| Compound | Symmetry | Theory | Result |
|---|---|---|---|
| NASICON-type PbTi4(PO4)6 | - | r²SCAN shifted to the HSE06 gap | real part of the refractive index at 589 nm with the electric field perpendicular to c 1.90; n (E ∥ c, λ = 589 nm) 1.94 |
| Li3Ag2AuGa4Al2O12 | Cmcm | r2SCAN | density 6.58 g/cm^3; signed distance to the hull of all other phases (positive above) 22 meV per atom; cohesion energy 4.81 eV atom⁻¹ |
| Rb3BiPu2O9 | P3m1 | r2SCAN | net spin magnetisation including spin-orbit coupling 1.87 μB per formula unit |
| rhombohedral YRh4In3 | R-3m | r2SCAN | In 5p electron count per atom (filled states) 2.0; occupied In 5p band centre relative to EF -3.78 eV |